Simulation summary

CaPd7Te2 (space group I4/mmm) by DFT-r2SCAN → distance to the convex hull 116 meV per atom, cohesion energy 3.93 eV per atom, density of states at the Fermi level 0.50 per eV per atom, band value of the electronic specific heat coefficient 11.7 mJ/(mol K²), ρ 9.19 g/cm³, formation energy E_f calculated with spin–orbit coupling (SOC) -0.382 eV per atom
orthorhombic Sr2SeBr2F (space group #72) by r²SCAN+rVV10 → distance to the convex hull 70 meV per atom, cohesion energy 4.39 eV per atom, density of states at the Fermi level 0.17 per eV per atom, band value of the electronic specific heat coefficient 2.46 mJ/(mol K²), ρ 4.51 g/cm³
hexagonal Hf2Mn12P7 (space group #174) by DFT-r2SCAN → distance to the convex hull 13 meV per atom, cohesion energy 4.28 eV per atom, density of states at the Fermi level 0.53 per eV per atom, band value of the electronic specific heat coefficient 26.0 mJ/(mol K²), ρ 7.59 g/cm³, formation energy E_f calculated with spin–orbit coupling (SOC) -0.696 eV per atom
orthorhombic Mg2MnB6 (space group #55) by DFT-r2SCAN → distance to the convex hull 0.0 meV per atom, cohesion energy 5.13 eV per atom, density of states at the Fermi level 0.09 per eV per atom, band value of the electronic specific heat coefficient 1.98 mJ/(mol K²), ρ 3.47 g/cm³
monoclinic Rb3ThPu2S6 (space group #12) by r²SCAN+rVV10 → distance to the convex hull 13 meV per atom, cohesion energy 4.87 eV per atom, density of states at the Fermi level 0.64 per eV per atom, band value of the electronic specific heat coefficient 18.2 mJ/(mol K²), ρ 5.61 g/cm³, formation energy E_f calculated with spin–orbit coupling (SOC) -1.955 eV per atom
orthorhombic Er3Pt2Ga9 (space group #71) by DFT-r2SCAN (remark: 4f levels left out) → distance to the convex hull 21 meV per atom, density of states at the Fermi level 0.27 per eV per atom, band value of the electronic specific heat coefficient 8.8 mJ/(mol K²), ρ 10.05 g/cm³, formation energy E_f calculated with spin–orbit coupling (SOC) -0.738 eV per atom
monoclinic BaCuN (space group #15) by DFT-r2SCAN → distance to the convex hull 0.0 meV per atom, cohesion energy 4.06 eV per atom, density of states at the Fermi level 0.02 per eV per atom, band value of the electronic specific heat coefficient 0.18 mJ/(mol K²), ρ 5.76 g/cm³
Mg2SnBi (space group Cmcm) by r²SCAN+rVV10 → distance to the convex hull 133 meV per atom, cohesion energy 2.52 eV per atom, density of states at the Fermi level 0.31 per eV per atom, band value of the electronic specific heat coefficient 2.92 mJ/(mol K²), ρ 5.79 g/cm³, formation energy E_f calculated with spin–orbit coupling (SOC) -0.114 eV per atom